DFT results

[r²SCAN+rVV10] Im-3m W(111) on Fd-3m Si(111), fit 2 (remark: this method failed a lab check: work of separation): work of separation = 4.72 J/m²
[r²SCAN+rVV10] YSe(100)/MnSb(10-10) interface: work of separation = 1.06 J/m², shortest distance across = 3.05 Å, contact potential = -1.77 eV